First-principles data

compound, space group, functional, result
Ge1 Sc5 Te4, #166, r²SCAN, unit cell volume (hexagonal axes) 744.0 Å³; number of atoms in the cell 30
Ga4 Pt1 Rh1 Sr2, #38, r²SCAN, unit cell volume 344.3 Å³; number of formula units Z 2
Cd1 Cl6 Ti1, #148, PET-OMat-S (machine-learned potential), "unit cell volume (hexagonal axes, Z = 3) 600.0 Å³"
Sr2YNbO6, P21/c, r²SCAN, unit cell volume 281.8 Å³; number of atoms in the cell 20
Hg4 Pb1 Se1 Te4, #160, r²SCAN, "unit cell volume (hexagonal axes, 30 atoms) 1088 Å³"
K1 O6 Te2 Y1, #62, HSE06+D3, unit cell volume (Z = 4) 664.0 Å³; volume per atom 16.60 Å³
Ir1 Ru1 Sc1 Ta1, #216, r²SCAN, unit cell volume (Z = 4) 257.9 Å³
Al8P5As3, Pm, GGA-PBEsol, unit cell volume 341.0 Å³; number of formula units Z 1
BaSr3H4N4, Imm2, r²SCAN+D4, unit cell volume (24 atoms) 375.5 Å³; volume per atom 15.65 Å³
Po3 S1 Sr4, #221, GGA-PBEsol, unit cell volume 287.1 Å³; number of atoms in the cell 8
Co4 Mo1 Zr1, #216, r²SCAN+rVV10, unit cell volume (24 atoms) 298.5 Å³
KInS, P21/m, PET-OMat-S (machine-learned potential), unit cell volume (Z = 2) 194.1 Å³
C1 Pt1 Zr1, #216, r²SCAN, unit cell volume 196.9 Å³; number of atoms in the cell 12; volume per atom 16.41 Å³
Ag1 Mn2 Sn1 Te4, #121, GGA-PBEsol, unit cell volume (16 atoms) 498.6 Å³; volume per atom 31.16 Å³
SrMn2As2, P-3m1, LAK, unit cell volume 121.8 Å³; number of formula units Z 1
Cd2 F8 Ga1 Na1, #65, r²SCAN, unit cell volume (Z = 2) 331.4 Å³; volume per atom 13.81 Å³